First-principles data

We ran revPBE0 on HfVI6 (P-31m) (remark: not the ground state) and found that its total magnetic moment per formula unit is 3.00 μB.